Simulation summary

- C$_{6}$H$_{8}$ClCuN$_{2}$ (No. 15): r²SCAN+rVV10 bulk interlayer spacing 8.26 angstrom, minimum interatomic separation between neighbouring layers 2.19 angstrom
- C5H6AgN3O3 (P1): r²SCAN+rVV10 bulk interlayer spacing 6.83 angstrom, minimum interatomic separation between neighbouring layers 2.00 angstrom
- Sr2Ga (C2/m): r²SCAN+rVV10 bulk interlayer spacing 8.06 angstrom, minimum interatomic separation between neighbouring layers 4.29 angstrom
- Bi$_{3}$Rh (No. 63): r²SCAN+rVV10 bulk interlayer spacing 6.41 angstrom, minimum interatomic separation between neighbouring layers 3.82 angstrom